DFT results

Ag4Bi2O5 (Pnna); HSE06 hybrid DFT; calculated band gap: 2.84 eV
W4SnS10 (Cm), ultrathin sheet, 2L; HSE06+D3(BJ) (remark: doubtful); surface electron affinity: 5.55 eV
ScMn2B6 (Immm), spins ferromagnetic; GGA-PBEsol; volume: 8.4 Å³/atom
Rb2UI4F2 (C2/m); r²SCAN+U; effective density of valence states at 300 K: 4.4e+19 per cm³; distance to the next valence band of its spin: 0.20 eV; distance to the valence top of the other spin: 0.58 eV
In7AlAs8 (F-43m), magnesium substituting for aluminum (MgAl), at the allowed chemical potentials that minimize its formation energy; r²SCAN+rVV10 with HSE06 band edges; formation energy with Fermi level in mid gap: 0.27 eV
Bi4VTe7 (P-3m1), temperature: 300 K; r²SCAN+rVV10; cubic forces at classical thermal displacements percent of harmonic: 21; four phonon percent of heat carrying phonons scattering: 8; tunnelling percent of conductivity: 7
La8SiBi5 (I-4); r²SCAN+rVV10; electrons per atom (filled shells, Bi 6s): 1.6; band centre from the Fermi level (filled shells, Bi 6s): -10.90 eV; electrons per atom (filled shells, Bi 6p): 3.6; band centre from the Fermi level (filled shells, Bi 6p): -2.48 eV
Fe6CoPt2 (I4/mmm), u: 6.2, double counting: fixed, bands: r2scan, kelvin: 600; r²SCAN+DMFT at 600 K with U = 6.2 eV and a fixed double counting, paramagnetic; paramagnet's gap by DMFT: 0.0 eV; paramagnet's largest lasting local moment along one axis by DMFT: 2.27 μB; largest instantaneous local moment along one axis by DMFT: 2.62 μB
Hf3ZrO8 (I-42m), cobalt substituting for hafnium (CoHf), crystallographic site 4d, (x, y, z) = (0, 0.5, 0.25); r²SCAN with HSE06 band edges (remark: further charges may be stable); transition level above valence band (-1/-2): 2.39 eV; transition level below conduction band (-1/-2): 3.77 eV; transition level above valence band (-2/-3): 5.35 eV
ferrous sulfate (FeSO4) (Pmn2_1), (100) face, slab thickness = 8.9 Å; HSE06 hybrid DFT (remark: not the ground state); surface energy: 0.35 J/m2
magnesium silicon arsenide (100) [I-42d] covered by gold (100) [Fm-3m], fit 4; r²SCAN+rVV10 with HSE06 band edges (remark: this method failed a lab check: a barrier's change between two metals on one substrate); electron barrier: 0.877 eV; hole barrier: 0.880 eV
Nb2NiPd9 (P4/mmm); r2SCAN meta-GGA; formation energy: -0.31 eV/atom
LaScPtFeZn4 (Amm2); SOGGA; calculated band gap: 0.00 eV
Ba5Pd3 (C2/m); r2SCAN meta-GGA; density: 5.67 g/cm³
Na2Ag2NpS4 (C2/m); HSE06 hybrid DFT; calculated least direct gap: 2.16 eV
BeB2C2 (Pmmn); r²SCAN+SOC; valence spin splitting: 0.00 meV; valence spin splitting coefficient α: 0.00 eV Å; conduction spin splitting: 0.00 meV; conduction spin splitting coefficient α: 0.00 eV Å